First-principles data

According to SevenNet-0+D3(BJ) (machine-learned potential), Bi$_{2}$Sb$_{2}$S$_{2}$Te$_{3}$Se (Cm) has a unit cell volume of 580.6 Å³ and a number of formula units Z of 2. At the r2SCAN+D4 level, α-tetraphosphorus pentasulfide shows a unit cell volume of 442.6 Å³, a number of formula units Z of 2 and a volume per atom of 24.59 Å³. According to PBE, Cr3O2(BO3)2 (P-1) has a unit cell volume of 118.2 Å³ and a number of atoms in the cell of 13. At the PBEsol level, TiVSi$_{4}$ (Amm2) shows a unit cell volume of 159.7 Å³ and a number of atoms in the cell of 12. At the HSE06+D3 level, LiAlTeSe (Cc) shows a unit cell volume of 396.8 Å³, a number of atoms in the cell of 16 and a volume per atom of 24.80 Å³. According to PET-OMat-S (machine-learned potential), ordered Sn$_{3}$P$_{0.5}$As$_{1.5}$ (R$\bar{3}$m) has a unit cell volume (hexagonal axes) of 924.3 Å³ and a number of atoms in the cell of 30. According to r2SCAN, GaAl$_{2}$As$_{3}$ (Cc) has a unit cell volume (Z = 4) of 548.4 Å³. According to MACE-MPA-0 (machine-learned potential), TiVN (P4/nmm) has a unit cell volume of 66.04 Å³ and a number of atoms in the cell of 6. At the PET-OMAD-S (machine-learned potential) level, copper antimony diselenide (R3m) shows a unit cell volume (hexagonal axes) of 299.7 Å³ and a number of atoms in the cell of 12. According to r2SCAN, KNbAs$_{2}$ (C2/c) has a unit cell volume (Z = 4) of 528.0 Å³. According to r2SCAN+D4, H$_{3}$IO$_{3}$·H$_{2}$O (P2$_{1}$) has a unit cell volume (Z = 2) of 238.0 Å³ and a volume per atom of 11.90 Å³. At the r2SCAN level, Ga$_{3}$NP$_{2}$ (P3m1) shows a unit cell volume (12 atoms) of 206.5 Å³. At the PBE level, silver oxide (P$\bar{3}$m1) shows a unit cell volume (Z = 2) of 88.26 Å³. At the HSE06 level, PbTiAs2O8 (C2/m) shows a unit cell volume of 342.8 Å³ and a number of formula units Z of 2. At the r2SCAN level, Lu2CN (R-3m) shows a unit cell volume (hexagonal axes, 12 atoms) of 168.8 Å³ and a volume per atom of 14.07 Å³. At the MACE-MPA-0 (machine-learned potential) level, nisbite (nickel diantimonide) shows a unit cell volume (Z = 2) of 129.7 Å³ and a volume per atom of 21.61 Å³.